Computed values

[GGA-PBEsol] hexagonal Ti₂Nb₂V₃Zn₅ in P-6m2: shear modulus = 68 GPa, Young's modulus = 177 GPa
[r²SCAN] orthorhombic VCr₅Ir₆ in Immm: shear modulus = 135 GPa, Young's modulus = 340 GPa, Poisson ratio = 0.26, density = 14.9 g/cm³, hydrostatic bulk modulus = 239 GPa, universal anisotropy index = 0.86
[r²SCAN] tetragonal La₈Ge₅S in I-4: shear modulus = 26 GPa, Young's modulus = 67 GPa
[r²SCAN] monoclinic Li₂Nb₄O₁₁ in C2/c: shear modulus = 52.4 GPa, Young's modulus = 141 GPa, Poisson ratio = 0.34, density = 4.54 g/cm³, hydrostatic bulk modulus = 144 GPa, universal anisotropy index = 3.1
[r2SCAN+U] Mg5MnV2O8 in I212121: shear modulus = 116 GPa, Young's modulus = 284 GPa
[r²SCAN] tetragonal CuGa₃P₂Se₂ in P-4m2: shear modulus = 42.4 GPa, Young's modulus = 108 GPa, Poisson ratio = 0.27, density = 4.87 g/cm³, hydrostatic bulk modulus = 78.4 GPa, universal anisotropy index = 0.51
[r²SCAN] β-ZrSi in Cmcm: shear modulus = 99 GPa, Young's modulus = 243 GPa
[r²SCAN] Pd6AlSe2 in I4mm: shear modulus = 31.1 GPa, Young's modulus = 85.9 GPa, Poisson ratio = 0.38, density = 8.96 g/cm³, hydrostatic bulk modulus = 119 GPa, universal anisotropy index = 0.56
[r²SCAN] rhombohedral Cu₃Si₂ in R-3m: shear modulus = 53.5 GPa, Young's modulus = 142 GPa, Poisson ratio = 0.33, density = 6.72 g/cm³, hydrostatic bulk modulus = 139 GPa, universal anisotropy index = 0.94
[r²SCAN] tetragonal La₂Au₃ZnAl₄ in P-4m2: shear modulus = 44.9 GPa, Young's modulus = 117 GPa, Poisson ratio = 0.30, density = 8.40 g/cm³, hydrostatic bulk modulus = 98.3 GPa, universal anisotropy index = 0.34
[r²SCAN] PrIr4Ga in P-6m2: shear modulus = 83 GPa, Young's modulus = 221 GPa
[r2SCAN+U] monoclinic MnTcF₆ in P2/c: shear modulus = 21 GPa, Young's modulus = 48 GPa
[r²SCAN] YCoC2 in Cc: shear modulus = 96.2 GPa, Young's modulus = 245 GPa, Poisson ratio = 0.28, density = 5.96 g/cm³, hydrostatic bulk modulus = 181 GPa, universal anisotropy index = 0.31
[r2SCAN+rVV10] rhombohedral Y₈Sb₃PTe₄ in R-3m: shear modulus = 40.8 GPa, Young's modulus = 102 GPa, Poisson ratio = 0.25, density = 5.90 g/cm³, hydrostatic bulk modulus = 68.1 GPa, universal anisotropy index = 1.2
[r²SCAN] orthorhombic TiVP in Pnma: shear modulus = 126 GPa, Young's modulus = 311 GPa
[r2SCAN+rVV10] orthorhombic PbLaCuS₃ in Pnma: shear modulus = 35 GPa, Young's modulus = 89 GPa